r2SCAN meta-GGA run on LT-Mo2O8Zr finished: most intense Raman peak = 1003 cm^-1, area percentage of the strongest Raman peak = 17, Raman efficiency (strongest line) = 220 ×10⁻⁹ per cm per sr, Raman efficiency (total) = 1300 ×10⁻⁹ per cm per sr, average electronic dielectric constant = 3.46
r2SCAN meta-GGA run on CaLaNS in R3m, no. 160 finished: most intense Raman peak = 256 cm^-1, area percentage of the strongest Raman peak = 31, Raman efficiency (strongest line) = 220 ×10⁻⁹ per cm per sr, Raman efficiency (total) = 730 ×10⁻⁹ per cm per sr, average electronic dielectric constant = 6.18
r2SCAN meta-GGA run on NdGa3(BO3)4 in R32 finished: most intense Raman peak = 381 cm^-1, average electronic dielectric constant = 3.37
r2SCAN meta-GGA run on wolframite-type GaO4Ta finished: most intense Raman peak = 841 cm^-1, area percentage of the strongest Raman peak = 18, Raman efficiency (strongest line) = 120 ×10⁻⁹ per cm per sr, Raman efficiency (total) = 670 ×10⁻⁹ per cm per sr, average electronic dielectric constant = 4.63
r2SCAN meta-GGA run on BSe3Tl in Cc, no. 9 finished: most intense Raman peak = 263 cm^-1, area percentage of the strongest Raman peak = 61, Raman efficiency (strongest line) = 6300 ×10⁻⁹ per cm per sr, Raman efficiency (total) = 10000 ×10⁻⁹ per cm per sr, average electronic dielectric constant = 7.19
r²SCAN+rVV10 and r²SCAN run on As2O3 in P21, no. 4 finished: most intense Raman peak = 478 cm^-1, area percentage of the strongest Raman peak = 19, Raman efficiency (strongest line) = 210 ×10⁻⁹ per cm per sr, Raman efficiency (total) = 1100 ×10⁻⁹ per cm per sr, average electronic dielectric constant = 3.71
r2SCAN meta-GGA run on O5SiSnSr in C2/c, no. 15 finished: most intense Raman peak = 308 cm^-1, area percentage of the strongest Raman peak = 33, Raman efficiency (strongest line) = 59 ×10⁻⁹ per cm per sr, Raman efficiency (total) = 180 ×10⁻⁹ per cm per sr, average electronic dielectric constant = 3.22
r2SCAN meta-GGA run on wülfingite (H2O2Zn) finished: most intense Raman peak = 3255 cm^-1, area percentage of the strongest Raman peak = 44, Raman efficiency (strongest line) = 170 ×10⁻⁹ per cm per sr, Raman efficiency (total) = 390 ×10⁻⁹ per cm per sr, average electronic dielectric constant = 2.59
r²SCAN+rVV10 and r²SCAN run on SeTeZn2 in Cm, no. 8 finished: most intense Raman peak = 143 cm^-1, area percentage of the strongest Raman peak = 15, Raman efficiency (strongest line) = 55 ×10⁻⁹ per cm per sr, Raman efficiency (total) = 370 ×10⁻⁹ per cm per sr, average electronic dielectric constant = 7.19
r2SCAN meta-GGA run on CsNbB2O6 in Pmn21 finished: most intense Raman peak = 678 cm^-1, area percentage of the strongest Raman peak = 62, Raman efficiency (strongest line) = 830 ×10⁻⁹ per cm per sr, Raman efficiency (total) = 1300 ×10⁻⁹ per cm per sr, average electronic dielectric constant = 3.23
r2SCAN meta-GGA run on half-Heusler BiNiY in F-43m, no. 216 finished: most intense Raman peak = 148 cm^-1, area percentage of the strongest Raman peak = 91, Raman efficiency (strongest line) = 45000 ×10⁻⁹ per cm per sr, Raman efficiency (total) = 50000 ×10⁻⁹ per cm per sr, average electronic dielectric constant = 19.65
r2SCAN meta-GGA run on BaIn2O4 in P21/m, no. 11 finished: most intense Raman peak = 510 cm^-1, area percentage of the strongest Raman peak = 23, Raman efficiency (strongest line) = 85 ×10⁻⁹ per cm per sr, Raman efficiency (total) = 380 ×10⁻⁹ per cm per sr, average electronic dielectric constant = 3.92
r2SCAN meta-GGA run on AlNaP2S6 in Fdd2, no. 43 finished: most intense Raman peak = 392 cm^-1, area percentage of the strongest Raman peak = 33, Raman efficiency (strongest line) = 610 ×10⁻⁹ per cm per sr, Raman efficiency (total) = 1800 ×10⁻⁹ per cm per sr, average electronic dielectric constant = 4.25
r2SCAN meta-GGA run on Ca3ZnGe5O14 in P321 finished: most intense Raman peak = 564 cm^-1, area percentage of the strongest Raman peak = 21, Raman efficiency (strongest line) = 83 ×10⁻⁹ per cm per sr, Raman efficiency (total) = 390 ×10⁻⁹ per cm per sr, average electronic dielectric constant = 3.36
r2SCAN meta-GGA run on O9P2Zr2 in Cmce, no. 64 finished: most intense Raman peak = 1112 cm^-1, area percentage of the strongest Raman peak = 23, Raman efficiency (strongest line) = 100 ×10⁻⁹ per cm per sr, Raman efficiency (total) = 430 ×10⁻⁹ per cm per sr, average electronic dielectric constant = 3.30
r2SCAN meta-GGA run on Cu2SSiTe3Zn in Cm, no. 8 finished: most intense Raman peak = 221 cm^-1, area percentage of the strongest Raman peak = 43, Raman efficiency (strongest line) = 14000 ×10⁻⁹ per cm per sr, Raman efficiency (total) = 33000 ×10⁻⁹ per cm per sr, average electronic dielectric constant = 9.95